DFT results

At the r2SCAN meta-GGA level, hexagonal Y₃Mg₃Ir₂Zn (P-62m, no. 189) shows an electrons per atom (filled shells, Y 4d) of 2.3, a band centre from the Fermi level (filled shells, Y 4d) of -2.29 eV, an electrons per atom (filled shells, Ir 5d) of 8.4, a band centre from the Fermi level (filled shells, Ir 5d) of -2.39 eV, an electrons per atom (filled shells, Zn 3d) of 10 and a band centre from the Fermi level (filled shells, Zn 3d) of -7.58 eV.
At the r2SCAN meta-GGA level, monoclinic Ca₇In₂Ga (C2/c, no. 15) shows an electrons per atom (filled shells, Ga 4p) of 3.7 and a band centre from the Fermi level (filled shells, Ga 4p) of -1.01 eV.
At the r2SCAN+rVV10 level, tetragonal AgTlAt₂ (I4/mcm, no. 140) shows an electrons per atom (filled shells, At 6p) of 5.3 and a band centre from the valence band top (filled shells, At 6p) of -1.85 eV.
According to r2SCAN+rVV10, triclinic C₁₈H₁₄BrN₃O₂ (P-1, no. 2) has an electrons per atom (filled shells, C 2p) of 2.7, a band centre from the valence band top (filled shells, C 2p) of -5.32 eV, an electrons per atom (filled shells, H 1s) of 0.7, a band centre from the valence band top (filled shells, H 1s) of -6.00 eV, an electrons per atom (filled shells, O 2p) of 4.6 and a band centre from the valence band top (filled shells, O 2p) of -3.66 eV.
According to r2SCAN meta-GGA, hexagonal La₃BeScS₇ (P6₃, no. 173) has an electrons per atom (filled shells, La 5d) of 1.7, an electrons per atom (filled shells, La 4f) of 0.2, a band centre from the valence band top (filled shells, La 4f) of -1.32 eV, an electrons per atom (filled shells, Sc 3d) of 1.7, an electrons per atom (filled shells, S 3p) of 4.7 and a band centre from the valence band top (filled shells, S 3p) of -1.96 eV.
According to r2SCAN+rVV10, monoclinic TlGeAsO₄ (P2₁/m, no. 11) has an electrons per atom (filled shells, O 2p) of 4.9 and a band centre from the valence band top (filled shells, O 2p) of -3.15 eV.
According to r2SCAN+rVV10, monoclinic Rb₂Pu₂TiS₆ (C2/m, no. 12) has an electrons per atom (filled shells, Rb 4p) of 6.0, a band centre from the valence band top (filled shells, Rb 4p) of -11.72 eV, an electrons per atom (filled shells, Pu 6d) of 2.1, an electrons per atom (filled shells, Pu 5f) of 5.3, a band centre from the valence band top (filled shells, Pu 5f) of -0.89 eV and an electrons per atom (filled shells, Ti 3d) of 2.5.
According to r2SCAN meta-GGA, rhombohedral Sr₄GeSi (R-3m, no. 166) has an electrons per atom (filled shells, Ge 4s) of 1.7, a band centre from the valence band top (filled shells, Ge 4s) of -6.94 eV, an electrons per atom (filled shells, Ge 4p) of 4.5, a band centre from the valence band top (filled shells, Ge 4p) of -0.63 eV, an electrons per atom (filled shells, Si 3p) of 4.5 and a band centre from the valence band top (filled shells, Si 3p) of -0.66 eV.
According to r2SCAN+rVV10, orthorhombic CsAcHgSe₃ (Cmcm, no. 63) has an electrons per atom (filled shells, Cs 5p) of 6.0, a band centre from the valence band top (filled shells, Cs 5p) of -7.65 eV, an electrons per atom (filled shells, Hg 5d) of 9.9, a band centre from the valence band top (filled shells, Hg 5d) of -6.28 eV, an electrons per atom (filled shells, Ac 6d) of 1.9 and an electrons per atom (filled shells, Ac 5f) of 0.5.
According to r2SCAN+rVV10, In11Se16 (P-4m2) has an electrons per atom (filled shells, In 5s) of 1.0, a band centre from the Fermi level (filled shells, In 5s) of -7.05 eV, an electrons per atom (filled shells, In 5p) of 1.6, an electrons per atom (filled shells, Se 4p) of 4.5 and a band centre from the Fermi level (filled shells, Se 4p) of -3.67 eV.
According to r2SCAN+U, monoclinic In₃CrO₆ (P2₁/c, no. 14) has an electrons per atom (filled shells, O 2p) of 4.9 and a band centre from the valence band top (filled shells, O 2p) of -2.99 eV.
At the r2SCAN meta-GGA level, orthorhombic La₅Ga₂P (Pnma, no. 62) shows an electrons per atom (filled shells, La 5d) of 2.1, a band centre from the Fermi level (filled shells, La 5d) of -1.52 eV, an electrons per atom (filled shells, La 4f) of 0.1, a band centre from the Fermi level (filled shells, La 4f) of -1.12 eV, an electrons per atom (filled shells, Ga 4s) of 1.2 and a band centre from the Fermi level (filled shells, Ga 4s) of -5.58 eV.
According to r2SCAN meta-GGA, tetragonal Zr₄NiZn₃ (P4/mmm, no. 123) has an electrons per atom (filled shells, Zr 4d) of 3.4, a band centre from the Fermi level (filled shells, Zr 4d) of -1.86 eV, an electrons per atom (filled shells, Ni 3d) of 8.8, a band centre from the Fermi level (filled shells, Ni 3d) of -2.27 eV, an electrons per atom (filled shells, Zn 3d) of 9.9 and a band centre from the Fermi level (filled shells, Zn 3d) of -7.32 eV.
At the r2SCAN meta-GGA level, tetragonal NbNiRhPt (I-4m2, no. 119) shows an electrons per atom (filled shells, Nb 4d) of 4.1, a band centre from the Fermi level (filled shells, Nb 4d) of -3.18 eV, an electrons per atom (filled shells, Ni 3d) of 8.8, a band centre from the Fermi level (filled shells, Ni 3d) of -1.60 eV, an electrons per atom (filled shells, Rh 4d) of 8.3 and a band centre from the Fermi level (filled shells, Rh 4d) of -2.83 eV.
At the r2SCAN meta-GGA level, Ca2SbO2Se2 (C2/m) shows an electrons per atom (filled shells, Se 4p) of 4.8 and a band centre from the Fermi level (filled shells, Se 4p) of -3.01 eV.
At the r2SCAN+rVV10 level, monoclinic Cs₂SnS₂ (P2₁/c, no. 14) shows an electrons per atom (filled shells, Cs 5p) of 5.9, a band centre from the valence band top (filled shells, Cs 5p) of -8.81 eV, an electrons per atom (filled shells, Sn 5s) of 1.6, a band centre from the valence band top (filled shells, Sn 5s) of -5.89 eV, an electrons per atom (filled shells, Sn 5p) of 2.1 and an electrons per atom (filled shells, S 3p) of 5.0.